| crystal | symmetry | case | theory | calculated bandgap [eV] |
|---|---|---|---|---|
| NaLuPoTe | P3m1 | m/n superlattice, m = 3, n = 3 | DFT-PBEsol | 0.66 |
| TaWMo2C4 | P3m1 | at 3 GPa | DFT (LDA) | 0.00 |
| LaY2B6 | R-3m | - | HSEsol | 0.00 |
| Co3PtN | Pm-3m | +1% (001) biaxial strain | r²SCAN+rVV10 | 0.00 |